## NaHF2 (space group Pnnm)
PBEsol results
unit cell volume: 89.41 Å³
number of formula units Z: 2

## La2RuInO6 (space group I4/m, No. 87)
r2SCAN results
unit cell volume: 264.6 Å³
number of atoms in the cell: 20

## CoPt3Si8 (space group Pm-3m)
PET-OMat-S (machine-learned potential) results
volume of the unit cell: 184.6 Å³
number of formula units Z: 1

## CaPt3Si2 (space group P6/mmm)
SevenNet-l3i5 (machine-learned potential) results
unit cell volume: 103.8 Å³
number of formula units Z: 1
volume per atom: 17.30 Å³

## Sc2Bi2Sb2Te9 (space group Cm, No. 8)
MACE-MPA-0+D3(BJ) (machine-learned potential) results
unit cell volume: 946.7 Å³
number of formula units Z: 2

## HfCl4 (space group P2/c, No. 13)
PET-MAD-S 1.6+D3(BJ) (machine-learned potential) results
unit cell volume: 272.2 Å³
number of formula units Z: 2

## Zn2PdIrS5 (space group Pm, No. 6)
r²SCAN+rVV10 results
volume of the unit cell (Z = 8): 1307 Å³

## Ti2AlC (space group R-3m, No. 166)
OFR2 results
cell volume (hexagonal axes, Z = 3): 165.5 Å³
volume per atom: 13.79 Å³

## Al2PAs (space group R3m)
PBEsol results
unit cell volume (hexagonal axes): 259.9 Å³
number of formula units Z: 3

## FeCo2PtNi4 (space group P4mm)
PBE results
volume of the conventional unit cell: 93.34 Å³
number of atoms in the cell: 8
volume per atom: 11.67 Å³

## Na2GeO2 (space group C2/c, No. 15)
PBE results
conventional cell volume (Z = 4): 367.9 Å³

## Cs2LiLuF6 (space group Fm-3m, No. 225)
PBE results
conventional cell volume (Z = 4): 709.2 Å³

## Y7Cr8O24 (space group Cm, No. 8)
r2SCAN results
unit cell volume (Z = 2): 852.5 Å³
volume per atom: 10.93 Å³

## Pd2AgCd (space group I4/mmm)
r2SCAN results
cell volume V: 131.7 Å³
number of atoms in the cell: 8
volume per atom: 16.46 Å³

## Sc3AlN4 (space group Pm-3m, No. 221)
PBEsol results
unit cell volume: 84.47 Å³
number of formula units Z: 1

## BaPt2Cu4 (space group I4/mmm)
PBEsol results
cell volume: 221.6 Å³
number of formula units Z: 2